MACE-MPA-0 (machine-learned potential) run on Nb5Ir in Cmmm, under 8 GPa finished: V/N = 17 Å³ per atom
r2SCAN+rVV10 run on LiTl2ScBr6 in P2_1/c finished: convex hull distance ΔE_hull = 2 meV/atom, E_coh = 3.47 eV atom⁻¹, mass per unit volume = 5.42 g cm⁻³, formation energy E_f calculated with spin–orbit coupling (SOC) = -1.485 eV atom⁻¹
DFT (r2SCAN) run on WPt2 in Immm, under 12 GPa finished: lowest zone-centre optic mode frequency (negative when imaginary) = 118.7 cm-1
DFT (r2SCAN) run on Rh5Ir in P4/mmm finished: Rh 4d partial density of states at the Fermi level per eV per Rh atom = 1.16, Ir 5d partial density of states at the Fermi level per eV per Ir atom = 0.97
DFT (r2SCAN) run on Ti2Cu2B3 in Cmcm finished: calculated bandgap energy = 0.0 eV
DFT (r2SCAN) run on La4Mg3Rh2 in P2/m finished: enthalpy of formation = -0.5 eV atom⁻¹
rev-vdW-DF2 run on WMoO4 in Amm2 (remark: doubtful) finished: m_e* = 0.64 m_0
hybrid DFT (HSE06) run on LaMnO3 in P6_3/mmc finished: maximum magnitude of the atomic-sphere moment μ(Mn) = 3.29 μ_B; vs experiment: LaMnO3 (Pnma): ordered moment = 3.7 μB (for Mn)
DFT (r2SCAN) run on GdTiNbO6 in Pna2_1 finished: V/N = 12 Å³ per atom
hybrid DFT (HSE06) run on SrAl2O4 in P2_1, chromium dopant on an aluminum site, site 2a: 0.22 0.32 0.71 finished: transition level ε(+2/+1) measured from the VBM = 0.85 eV, transition level ε(+2/+1) measured down from the CBM = 5.10 eV, transition level ε(+1/0) measured from the VBM = 3.35 eV, transition level ε(+1/0) measured down from the CBM = 2.60 eV, transition level ε(0/-1) measured from the VBM = 4.76 eV, transition level ε(0/-1) measured down from the CBM = 1.19 eV
DFT (r2SCAN) run on CaSn(SO4)3 in R3c finished: convex hull distance ΔE_hull = 0.0 meV/atom, E_coh = 4.63 eV atom⁻¹, mass per unit volume = 2.86 g cm⁻³, formation energy E_f calculated with spin–orbit coupling (SOC) = -1.786 eV atom⁻¹
r2SCAN+rVV10 run on NaInTeS in Cc finished: effective mass of holes at 19° to the ab-plane normal = 0.45 m_0, b-axis hole effective mass = 1.1 m_0, m_h at 19° to [100] = 2.8 m_0
r2SCAN+rVV10 run on TiAl(101) bonded to HfO2(111) (baddeleyite structure) finished: interfacial distance = 1.41 Å
DFT (r2SCAN) run on Gd4Ti3O12 in P-1 finished: V/N = 12 Å³ per atom
MACE-MPA-0 (machine-learned potential) run on Mg4ZrAg in P4/mmm finished: Voigt–Reuss–Hill shear modulus = 20.28 GPa, Hill Young's modulus E_H = 53.84 GPa, elastic stiffness constant C11 = 81.60 GPa, elastic stiffness constant C12 = 32.58 GPa, elastic stiffness constant C13 = 49.51 GPa, elastic stiffness constant C33 = 51.45 GPa
r2SCAN+rVV10 run on Sb48Te52 glass (remark: a learned potential made the glass) finished: mass density ρ_m = 5.862 g cm⁻³, Young's modulus = 21.209 GPa, mean number of nearest neighbours = 2.748, average bond length d_avg = 2.902 Å, energy of formation = 0.025 eV atom⁻¹
DFT (r2SCAN) run on V2Zn in P2_1/m finished: V 3d partial density of states at the Fermi level per eV per V atom = 0.87, Zn 3d partial density of states at the Fermi level per eV per Zn atom = 0.017
r2SCAN+U run on Cr2F5 in C2/c, evaluated at temperature T = 300 K finished: lattice component of thermal conductivity (κ_l) = 4.0 W/m·K, k_L (no isotope scattering) = 4.0 W/m·K, lattice thermal conductivity of a polycrystal with 100 nm grains = 3.5 W/m·K, lattice contribution to the thermal diffusivity = 1.5 mm²/s, C_V per unit volume = 2.65 MJ/(m³ K), mode-heat-capacity-weighted average anharmonic linewidth as a percentage of frequency = 3.3
r2SCAN+rVV10 run on Ca0.4Si0.38Al0.22O1.49 glass (remark: a learned potential made the glass) finished: dens. = 2.76 g cm⁻³
DFT (r2SCAN) run on PuGa3 in P6_3/mmc finished: mass per unit volume = 9.65 g cm⁻³; vs experiment: density = 9.48 g/cm³ (Ni3Sn type, X-ray)
r2SCAN + spin-orbit coupling run on CuGaTe2 in R3m, hole carriers (remark: The undoped crystal's own electrons and holes change the coefficient by 10 μV/K or more up to 10²⁰ per cm³ at 300 K, up to 10²¹ at 600 K and up to 10²¹ at 900 K, and the second set's often at heavier doping and lower temperature too. Those values, of which some even have their sign reversed, hang on the overlap, and on giving electrons and holes the same relaxation time. r2SCAN can close a real gap. HSE06 gives these bands no gap) finished: Seebeck coefficient (1e+18 cm⁻³ doping, 600 K) = -38 μV K⁻¹, Seebeck coefficient (1e+19 cm⁻³ doping, 600 K) = -37 μV K⁻¹, Seebeck coefficient (1e+20 cm⁻³ doping, 600 K) = -30 μV K⁻¹, Seebeck coefficient (1e+21 cm⁻³ doping, 600 K) = 39 μV K⁻¹
r2SCAN+rVV10 with HSE06 band edges run on CdZnTe2 in Cm, vacancy on the tellurium sublattice, site 2a: 0.44 0 0.79 finished: ZPL energy for electron capture by the +2 charge state = 0.95 eV, classical electron capture barrier for charge state +2 = 0.00 eV
DFT (r2SCAN) run on Na4Ga3Ge3O12Cl in P-43n finished: maximum thickness-shear-mode (TSM) coupling coefficient k² = 2.4 %, maximum clamped-film piezoelectric constant e_31,f = 0.19 C/m2, maximum piezoelectric energy-harvesting figure of merit (FOM) = 0.74 GPa
DFT (r2SCAN) run on FeAl2 in Cmcm finished: average Fe Bader charge = -2.09 e, average Al Bader charge = 1.05 e
r2SCAN+U run on Cs2NaNiF6 in C2/m finished: energy separation between the spin-up and spin-down valence band maxima = 0.81 eV, conduction band edge splitting ΔE_c between spin channels = 1.44 eV
hybrid DFT (HSE06) run on Mg2Ge2SbPAs2 in P1 finished: V/N = 25 Å³ per atom
DFT (r2SCAN) run on MnFe in Cmmm finished: net magnetic moment μ = 0.0 μB/atom
DFT (r2SCAN) run on Sr2Pd9Al16 in Immm finished: elastic stiffness constant C11 = 201 GPa, elastic stiffness constant C12 = 80.6 GPa, elastic stiffness constant C13 = 78.5 GPa, elastic stiffness constant C22 = 140 GPa, elastic stiffness constant C23 = 77.8 GPa, elastic stiffness constant C33 = 187 GPa
DFT (r2SCAN) run on HfTi7N8 in Fm-3m, (100) face, Ti4N4-terminated, with HfTi3N4 beneath finished: WF = 2.8 eV
r2SCAN+rVV10 run on bcc Nb(110) grown on monoclinic Ga2O3(100) finished: shortest interfacial contact distance = 2.08 Å, interface dipole = 0.56 eV
r2SCAN+U shifted to the HSE06 gap run on ZrVF6 in Fm-3m finished: direct absorption edge (α = 10 μm⁻¹) = 3.53 eV, linear absorption coefficient (direct transitions, 589 nm) = 0.00 per μm, ideal PCE at 0.5 μm absorber thickness (direct transitions only) = 1.2 %
DFT (r2SCAN) run on Ca2Ni3ZnP4 in P-4m2 finished: V/N = 15 Å³ per atom